DFT results

rocksalt strontium oxide (Fm-3m), electrons as charge carriers by PBEsol on HSE06 bands => density of states mass of all valleys at 300 K 1.2 m_e, effective density of states at 300 K 3.2 ×10¹⁹ per cm³, modelled Seebeck coefficient at 1e18 per cm3 at 300 K -460 μV/K, modelled highest power factor at 300 K 8.1 μW/(cm K²), electronic permittivity 3.40, static permittivity 20.9